r²SCAN predicts that ScZr2Rh (Immm) has a hyperbolic window width of 0.00 eV and an average interband dielectric loss factor ε″ over the 800–2500 nm band of 39.

PBE0 gives TlMgZnBO$_{3}$Br$_{2}$ (R3) a softest optical mode frequency at q = 0 (negative if unstable) of 27.66 cm⁻¹.

r²SCAN predicts that TiRhBi (F-43m) has an incompressibility of 138 GPa.

Boltzmann equation in r2SCAN gives Pb$_{2}$PtO$_{6}$ (Pnnm) a ratio of coherence conductivity κ$_{c}$ to total lattice thermal conductivity κ$_{L}$ at 300 K (BTE with the r2SCAN functional) of 1.76 %, a r2SCAN anisotropy ratio (max/min) of the lattice thermal conductivity κ$_{L}$ at 300 K of 2.63, a κ$_{lat}$ along the lowest-conductivity axis (T = 300 K, r²SCAN) of 5.69 W/mK, a mode-averaged phonon linewidth normalized by frequency at 300 K with the r2SCAN meta-GGA of 2.0 % and an orientation-averaged phonon thermal conductivity at 300 K from r²SCAN Boltzmann transport calculations of 9.75 W/mK.

r2SCAN+U+rVV10 shifted to the HSE06 gap gives BaPb$_{2}$MnCl$_{8}$ (P2/m) a n at 589 nm along the indicatrix axis 26° from the crystallographic c axis of 1.91, a principal refractive index at 589 nm (26° from a) of 1.96 and a refractive index for 589 nm light polarised parallel to the b-axis of 1.97.

r²SCAN gives LaRuPd$_{2}$Ga$_{4}$ (R-3m) a mean Bader charge on lanthanum atoms of 1.48 e, a mean Bader charge on ruthenium atoms of -0.61 e, a mean Bader charge on palladium atoms of -0.81 e and a mean Bader charge on gallium atoms of 0.19 e.

r²SCAN predicts that La$_{4}$Sn$_{5}$Si$_{2}$ (P2/m) has an ε$_{2}$^inter(3 eV) of 12 and an ε$_{2}$^inter(5 eV) of 8.2.

r²SCAN predicts that the (100) facet of Ga$_{5}$P$_{2}$AsSb$_{2}$ (Imm2) (8.1 Å film) has a conduction band minimum below the vacuum level of 4.03 eV.